Calculated properties

According to DFT-r2SCAN, AlNiMnTi (F-43m, cubic) has a reflectance at 450 nm of 51 %, a reflectance at 550 nm of 47 %, a reflectance at 633 nm of 60 % and a reflectance at 650 nm of 62 %.
At the DFT-HSE06 level, Ta2CrO5N (P21, monoclinic) shows a computed smallest valence-to-conduction band separation at the same k-point of 2.96 eV and a computed E_gap with SO coupling of 2.87 eV.
At the r²SCAN shifted to the HSE06 gap level, trigonal K2GeF6 shows an ordinary-ray index of refraction at a wavelength of 589 nm of 1.43 and a c-axis refractive index at 589 nm of 1.42. In experiments on it, the refractive index is 1.383 (single crystal, at 589 nm, in the basal plane) and the refractive index is 1.381 (single crystal, at 589 nm, along c).
According to DFT-r2SCAN, K3Ni4Ta3O17 (P3m1) has an E_f of -1.95 eV per atom.
At the BLYP level, Sr3La4O9 (R3) shows a computed VBM–CBM gap of 3.44 eV.
According to DFT-r2SCAN, ZnIr2Mn (Fm-3m, cubic) has a first-neighbor distance r(Ir–Zn) of 2.60 Å and a first-neighbor distance r(Mn–Ir) of 2.60 Å.
According to r²SCAN+rVV10, α-NaFeO2-type CeKS2 has an average second-order on-site IFC of K atoms of 38 N/m, an average second-order on-site IFC of Ce atoms of 132 N/m and an average second-order on-site IFC of S atoms of 80 N/m.
According to DFT-r2SCAN, a neutral vacancy on the Tl sublattice in Tl3Ho2 (P4/m, tetragonal) (μ_Tl at the Tl-rich limit) has an E_form of 0.64 eV.
At the DFT-PBEsol level, substitutional Ca on the K site in TaHfK2O6 (Fm-3m, cubic) (1 of 8 replaced) shows a ΔE_sub of -4.07 eV.
According to DFT-r2SCAN, AgIrMg4 (C2/m, monoclinic) has a ρλ along the worst axis of 17.3 ×10⁻¹⁶ Ω m².
At the DFT-r2SCAN level, ZnCo3YB (P6/mmm, hexagonal) shows an atomic volume of 12.7 Å^3/atom.
According to DFT-r2SCAN, Sn5TlRh4TiSc4Li5 (I-4, tetragonal) has a rigidity modulus of 55 GPa and an E-modulus of 139 GPa.
At the DFT-r2SCAN level, PtHfSi (F-43m, cubic) shows a cell parameter a of 6.063 Å, a density of 11.97 g/cm^3, an average nearest-neighbor distance ⟨dNN⟩ of 2.625 Å and a shortest interatomic distance involving Pt of 2.625 Å.
At the Boltzmann equation in r²SCAN level, AlGaZn3O6 (R3m, rhombohedral) shows a proportion of the phonon thermal conductivity due to interband tunnelling at 300 K in r2SCAN of 2.42 %, a lattice thermal conductivity anisotropy ratio κ_max/κ_min at 300 K (BTE, r2SCAN) of 1.57, a lowest directional κL at 300 K (r2SCAN, phonon BTE) of 10.15 W/(m K), a r2SCAN average phonon linewidth-to-frequency ratio at 300 K of 1.9 % and a BTE-calculated mean phonon thermal conductivity κph at 300 K using the r²SCAN functional of 13.99 W/(m K).
According to r²SCAN+rVV10, C8H14N4OS (P-1, triclinic) has a me* of 13.00 m0.
At the DFT-r2SCAN level, TiSiC2 (P-4m2, tetragonal) (-1% [110] uniaxial strain) shows a mean lateral strain ε_lat of 0.405 %.
According to r²SCAN+D3(BJ)-ATM, ThLi2Rb2O4 (C2/m, monoclinic) (+2.25% equibiaxial strain in (010)) has a lowest zone-centre optic mode frequency (negative when imaginary) of 40.67 cm-1, a relative permittivity εr (electronic contribution, averaged over directions) of 3.185 and a directionally averaged long-wavelength refractive index of 1.785.
According to DFT-r2SCAN, Cu5Mg3 (Cmmm, orthorhombic) has an interband ε2 at 3 eV of 6.6 and an interband ε2 at 5 eV of 3.7.
According to r²SCAN+U, NpK2F6 (Immm, orthorhombic) has an atomic volume of 16.9 Å^3/atom.
According to DFT-r2SCAN, a (1 1 0) slab of GaNi2O4 (Fd-3m, cubic) (a half-occupied layer of O termination above a half-occupied layer of NiO and NiGaO2) has a γ_surf of 1.68 J/m².
According to DFT-r2SCAN, Ca5Si2N6 (C2/m, monoclinic) has an energy above the convex hull of 0.0 meV atom⁻¹, a cohesive energy per atom of 5.08 eV per atom and a density of 3.08 g/cm^3.
At the DFT-HSE06 level, the (110) surface of Cs2PtH6 (Fm-3m) (ending in 2 H over Cs2PtH2, from the bulk band edges) shows a surface ionization potential (IP) of 6.15 eV.
According to r²SCAN+rVV10 shifted to the HSE06 gap, Sr2O3H2 (P-3m1, trigonal) has a zero-frequency electronic refractive index of 1.65, an ion-clamped dielectric constant of 2.72, a 589 nm refractive index of 1.67, a long-wavelength birefringence of 0.013, an optical anisotropy Δn (589 nm) of 0.018 and a νd of 44.
At the r²SCAN+rVV10 level, Ge2OF4 (Cc) (remark: elastically unstable) shows a density of 3.45 g/cm^3.